Computed values

When In2AlN3 (No. 36) is calculated with r²SCAN, the spontaneous polarisation is 113 μC cm⁻², the barrier height for polarisation switching, upper bound is 176 meV atom⁻¹, the polar well depth ΔE per atom (upper bound) is 176 meV atom⁻¹, the upper bound on the ideal switching field is 32.9 MV/cm and the energy of the nonpolar reference structure relative to the polar phase is 176 meV atom⁻¹.